Sr2SiF8 (C2/m)
functional: HSE06
cell volume V (22 atoms): 316.1 Å³
volume per atom: 14.37 Å³

RbSmS2 (R-3m)
functional: r²SCAN+rVV10
cell volume V (hexagonal axes, 12 atoms): 338.0 Å³

NaCl-type HgSe
functional: r2SCAN
cell volume V: 189.0 Å³
number of formula units Z: 4
volume per atom: 23.62 Å³

Ag2HgGeSSe3 (Cm)
functional: r2SCAN
cell volume V: 409.1 Å³
number of atoms in the cell: 16

NdBi2O4Br (P4/mmm)
functional: PBE
cell volume V: 148.1 Å³
number of atoms in the cell: 8

MgTi2N3 (Immm)
functional: r2SCAN
cell volume V (Z = 2): 114.7 Å³

WAs (P63mc)
functional: rev-vdW-DF2
cell volume V (Z = 2): 69.75 Å³
volume per atom: 17.44 Å³

Ti8CoIr7Rh8 (P2)
functional: PBEsol
cell volume V (Z = 1): 336.7 Å³
volume per atom: 14.03 Å³